Y2LuB6 (R-3m) was studied in PBE, where its calculated bandgap energy equals 0.00 eV.

Within PET-OMAD-S (machine-learned potential), ordered In0.5Ga0.5Sb0.5P1.5 (P3m1) is found to have a min. optical phonon freq. at Γ (imag. as negative) of 54.96 cm-1.

Within r2SCAN, Ti2Sn3 (Cmce) is found to have a volumetric mass density of 7.17 g/cm³, a formation energy ΔEcp relative to the most competing phases of -12 meV per atom, a cohesive energy of 4.13 eV/atom and a DOS(EF) of 0.39 per eV per atom.

TiSeBr (Pm) was studied in r2SCAN, where its volumetric mass density equals 4.54 g/cm³, its formation energy ΔEcp relative to the most competing phases equals 65 meV per atom, its cohesive energy equals 4.19 eV/atom and its DOS(EF) equals 0.31 per eV per atom.

YBiTeSe2 (R3m) was studied in r²SCAN+rVV10, where its E_exf equals 23.8 meV/Å^2.

Within PBE, W substituting for Mo in Mo (Im-3m) (1 in 32) is found to have a lattice parameter along the a axis of 3.160 Å, an average bond length at the dopant site (8 nearest neighbors) of 2.740 Å and a relative change in volume per atom of 0.074 %.

Within HSE06 with spin-orbit coupling, AuScHCl (Cmc21) is found to have a HSE06 band gap including spin-orbit coupling of 1.78 eV, a VBM spin splitting (HSE06) of 0.000 meV, a Rashba parameter at the valence band maximum (HSE06) of 0.01 eV Å, a CBM spin splitting (HSE06) of 322 meV, a HSE06 Rashba coefficient αR at the CBM of 1.68 eV Å and a HSE06 single-axis weight of the spin polarisation at the bottom of the conduction band of 94 %.

Within PET-OMAD-S (machine-learned potential), ordered AlSb0.25As0.75 (I-42m) is found to have a min. optical phonon freq. at Γ (imag. as negative) of 81.56 cm-1, an orientation-averaged phonon thermal conductivity at 300 K of 36.09 W/(m K), a lattice thermal conductivity perpendicular to the c axis at 300 K of 37.09 W/(m K), a c-axis lattice thermal conductivity at 300 K of 34.09 W/(m K) and an average lattice thermal conductivity of the isotopically pure crystal at 300 K of 36.48 W/(m K).